With r2SCAN+rVV10, we obtain for Cu₂GeSTe₃Zn (No. 8) a cell volume per atom of 24.4 Å³ per atom. With r2SCAN, we obtain for B₂Rh₃ (No. 167) a reflectivity for light of wavelength 450 nm of 35 %, a reflectivity for light of wavelength 550 nm of 52 %, a reflectivity for light of wavelength 633 nm of 60 % and a reflectivity for light of wavelength 650 nm of 60 %. Calculations on Br₂Cs₃ORb (No. 71) with r2SCAN yield an average electron effective mass of 0.41 m0. With r2SCAN, we obtain for AlGaSe₄Zn (No. 82) (remark: signs depend on the cell's orientation) a linear electrooptic coefficient r63 (electronic only) of -2.26 pm/V, a linear electrooptic coefficient r41 (electronic only) of -2.27 pm/V, a linear electrooptic coefficient r13 (electronic only) of -0.10 pm/V and a linear electrooptic coefficient r51 (electronic only) of -0.10 pm/V.